formula	symmetry	case	method	γel [mJ/(mol K²)]
C4SiTa2V	P3m1	-	PBEsol+DMFT	11.720
intermetallic Co4PtPdNi2	Cmmm	under 10 GPa	PBEsol+DMFT	142.88
Ba2CuNi3P8 (barium copper nickel phosphide)	P-4m2	-	PBEsol+DMFT	15.69
intermetallic Co4PdPtNi6	P3m1	periodic 1/1 multilayer	PBEsol+DMFT	233.2